| Crystal | Symmetry | Method | Remark | Result |
|---|---|---|---|---|
| Sc2FeRuIn2 intermetallic | Amm2 | PBEsol | - | unit cell volume (12 atoms) 206.9 Å³ |
| PrNbO4 | C2/c | r2SCAN | - | cell volume V (24 atoms) 329.0 Å³ |
| ordered TaInOBr0.5Cl3.5 | P1 | rev-vdW-DF2 | - | unit cell volume 340.3 Å³; number of atoms in the cell 14 |
| SrY2F8 (strontium yttrium fluoride) | C2 | r2SCAN | - | cell volume V (Z = 2) 284.2 Å³ |
| Ca4ZrCr3O12 (calcium zirconium chromium oxide) | Cmmm | PBE+U | - | volume of the unit cell 478.0 Å³; number of formula units Z 2; volume per atom 11.95 Å³ |
| LaNi4Al intermetallic | Cmmm | PET-OMat-S (machine-learned potential) | - | volume of the unit cell 178.5 Å³; number of formula units Z 2; volume per atom 14.87 Å³ |
| ordered Ge0.375Si0.625 | Pmm2 | AM05 | - | cell volume V 169.2 Å³; number of atoms in the cell 8; volume per atom 21.14 Å³ |
| CuGa3P2Se2 | Cmm2 | HSE06 | - | cell volume 340.0 Å³; number of formula units Z 2 |
| L12 TiIr3 | - | optPBE-vdW | - | volume of the unit cell 58.89 Å³; number of formula units Z 1 |
| Sc3Rh2Pt intermetallic | P4/mmm | LDA | doubtful: the k-mesh, or the interpolation on it, may be too coarse | unit-cell volume (Z = 1) 96.92 Å³ |
| L12 FePd3 | Pm-3m | r2SCAN | - | volume of the unit cell 57.51 Å³; number of atoms in the cell 4 |
| fluorite calcium difluoride | - | PBE | - | cell volume V 167.8 Å³; number of formula units Z 4 |